Simulation summary

compound, symmetry, theory, vibrational entropy at 50 K [J/(mol K)], vibrational entropy at 100 K [J/(mol K)], vibrational entropy at 200 K [J/(mol K)], vibrational entropy at 298 K [J/(mol K)], vibrational entropy at 600 K [J/(mol K)], vibrational entropy at 1000 K [J/(mol K)], experiment
Sc₃S₂, "R3̄m, No. 166", r²SCAN, 6.5, 33.5, 89.5, 132.5, 214.5, 277.5, -
CaCl2-type CaBr₂, "Pnnm, No. 58", r²SCAN+rVV10, 25.5, 57.9, 102.6, 130.8, 182.4, 220.2, standard entropy = 130 J/(mol K)
MnPt₄, "I4/m, No. 87", r²SCAN, 25.5, 76.5, 150.5, 198.0, 283.5, 347.0, -
NaBC₆H₃F₅, "P2₁, No. 4", r²SCAN+rVV10, 32, 78, 163, 235, 411, 576, -